Simulation summary

| compound | space group | theory | result |
|---|---|---|---|
| IrRu3 | Pmmm | PBEsol | unit cell volume (4 atoms) 54.10 Å³ |
| Zr2CN | #166 | r2SCAN | unit cell volume (hexagonal axes, 12 atoms) 151.0 Å³ |
| HoN | #225 | r2SCAN | unit cell volume 114.1 Å³; number of formula units Z 4 |
| LaBiGa2O6 | #123 | SevenNet-l3i5 (machine-learned potential) | unit cell volume 119.3 Å³; number of formula units Z 1 |